Simulation summary

Co3VSc2 [R-3m] by r²SCAN => B0 162 GPa
WO3 [P21/c], substitutional Si impurity at the W site (Si_W) by r2SCAN with HSE06 band edges => no. of unpaired e⁻ (charge +1) 1, no. of unpaired e⁻ (charge 0) 0.00, no. of unpaired e⁻ (charge -2) 0.00
Ni5ScP2 [Immm] by r²SCAN => imaginary part of the interband dielectric function at 3 eV 12, imaginary part of the interband dielectric function at 5 eV 6.3
ThPb3Na2Se6 [C2/m] by r2SCAN+rVV10 => energy separation ΔE to the next valence band 0.31 eV
CoBaP2O7 [P21/c] by r2SCAN+U => energy above the convex hull 7 meV/atom, density 4.11 g/cm3
Pt3Te4 on GaN(000-1) by r²SCAN => energy per unit interface area 1.21 J/m^2
MnRb3H8 [P63mc] by r²SCAN => ⟨μ_spin(Mn)⟩ including induced moments 2 μ_B
crystalline MoVC2 electrode on amorphous Al2O3, interfacial oxygen 4.5 nm⁻² by r²SCAN (remark: a learned potential made the glass; this method failed its lab check) => effective work function (EWF) 4.382 eV